First-principles data

the Si(100)–ZrSi2 interface, with Ga segregated at the interface was studied in DFT (r2SCAN), where its specific interfacial energy equals 0.92 J/m².

ZrNbIr6 in P4/mmm, No. 123 was studied in DFT (r2SCAN), where its (ρλ)_max (worst transport axis) equals 11.7 ×10⁻¹⁶ Ω m².

Rb3BaBi(P2O7)2 in P21, No. 4 was studied in DFT (r2SCAN), where its electron mass 7° off the c-axis equals 6.0 m_0, its electron effective mass me* along the b direction equals 6.2 m_0 and its me* at 7° from the (100) plane normal equals 18 m_0.

Li5AuO4 in C2/m, No. 12 was studied in DFT (r2SCAN), where its elastic tensor component C46 equals 27.0 GPa.

Rb2WOCl5 in I4mm, No. 107 (uniaxial [001] strain of +1.5%, laterally clamped) was studied in MS-PBEl, where its computed energy gap equals 0.00 eV.

TlHfTe2 (10-12) in P-3m1, No. 164 was studied in r2SCAN+rVV10, where its surface energy per unit area equals 0.46 J/m².

La2RuPt3As4 in P-4m2, No. 115 was studied in DFT (r2SCAN), where its (ρλ)_max (worst transport axis) equals 48.4 ×10⁻¹⁶ Ω m².

Within DFT (r2SCAN), BaSrInGa in Amm2, No. 38 is found to have a principal component of the electric field gradient at the gallium site of 6.41 ×10²¹ V/m², a η of the EFG at Ga of 0.25, a magnitude of the Ga quadrupole coupling constant of 26.5 MHz and a highest NQR transition frequency for Ga of 13.4 MHz.

WTa5C6 in C222, No. 21 was studied in DFT (r2SCAN), where its ΔHf equals -0.13 eV atom⁻¹.

Within DFT (r2SCAN), a random alloy of Zr0.25Cr0.75N in Fm-3m, No. 225 is found to have an average Cr–N nearest-neighbor distance of 2.13 angstrom and an average Zr–N nearest-neighbor distance of 2.20 angstrom.

Within hybrid DFT (HSE06), C on Al's site next to interstitial H in α-Al2O3 in R-3c (remark: C_Al–H_i(+2) may not be converged) is found to have a total magnetic moment in charge state +2 of 0 μB.

SrCu2GaAl in P4/nmm was studied in DFT (r2SCAN), where its per-atom electron population of the occupied Cu(3d) states equals 9.7, its occupied Cu 3d band center relative to the Fermi level equals -3.29 eV, its per-atom electron population of the occupied Ga(4s) states equals 1.4, its occupied Ga 4s band center relative to the Fermi level equals -6.02 eV, its per-atom electron population of the occupied Ga(4p) states equals 2.5 and its occupied Ga 4p band center relative to the Fermi level equals -2.56 eV.

Mg3Ti2O7 in Cmc21, No. 36 (for T = 600 K) was studied in DFT (r2SCAN), where its median heat-carrier MFP equals 7.0 nm, its median vg of heat-carrying phonons equals 4.2 km s⁻¹ and its τ_median of heat-conducting phonons equals 1.8 ps.

Within DFT (r2SCAN), Pt3CuAl in Cmcm, No. 63 is found to have a small-sphere absorption in water over the 400–700 nm range of 19 μm²/μm³ and a small-sphere absorption in water over the 700–1350 nm range of 4.6 μm²/μm³.

K2TlPaSe4 in P2/m, No. 10 was studied in r2SCAN+rVV10 shifted to the HSE06 gap, where its computed blueshift of the absorption onset from the bandgap equals 0.72 eV, its E_onset (direct absorption, α = 10/μm) equals 2.89 eV, its optical absorption coefficient for vertical transitions at a wavelength of 589 nm equals 0.17 per μm and its ideal solar cell efficiency for a 0.5 μm thick absorber with direct absorption only equals 11.7 %.

Ti2FeF9 in P-3m1, No. 164 was studied in TM, where its near-Fermi-level density of states (DOS, window half-width ≈ 0.4 eV) equals 0.462 states/eV per atom, its electron spin polarization in an energy window around EF equals -96.52 % and its largest local spin magnetic moment μ_spin equals 3.717 μB.

A neutral cobalt vacancy defect in FeCo2Al8 in Immm, No. 71 (33-atom host supercell) was studied in DFT (r2SCAN) (remark: not the ground state), where its average outward movement of the atoms coordinating the defect site equals 0.023 angstrom and its maximum host-atom displacement equals 0.071 angstrom.

O3-NaRhO2 in R-3m, No. 166 was studied in DFT (r2SCAN), where its F_vib(50 K) equals 66 meV per atom, its F_vib(100 K) equals 65 meV per atom, its F_vib(200 K) equals 58 meV per atom, its F_vib(298 K) equals 43 meV per atom, its F_vib(600 K) equals -37 meV per atom and its F_vib(1000 K) equals -200 meV per atom.

AlBAsSb in Pmm2, No. 25 (uniaxial strain ε = +4.5% along [001]) was studied in rSCAN, where its near-Fermi-level density of states (DOS, window half-width ≈ 0.2 eV) equals 0.073 states/eV per atom.

Within PBEsol+DMFT, SrRhSi in P4/nmm, No. 129 is found to have a maximum long-time d-shell magnetic moment in the paramagnetic phase of 0.027 μB, a largest instantaneous d-electron local moment of 1.132 μB and a quasiparticle mass enhancement of 1.019.

PbTa3S6 in P63/mcm, No. 193 was studied in DFT (r2SCAN), where its bulk modulus equals 72 GPa.

Within HSE06 + SOC, the junction between Zn0.75Mg0.25O and ZnO, coherently strained to (0001)-oriented In0.3125Al0.6875N is found to have a conduction-band edge of ZnO above that of Zn0.75Mg0.25O of -0.369 eV, a computed Eg(Mg0.25Zn0.75O) of 3.039 eV and a computed Eg(ZnO) of 2.475 eV.

MgPb2I6 in C2/m was studied in rVV10, where its lowest optical-branch frequency at the BZ center (negative for an imaginary mode) equals 13.39 cm⁻¹.

Within r2SCAN+rVV10, CuIn5Se8 in P-42m, No. 111 is found to have a ΔHf of -0.63 eV atom⁻¹.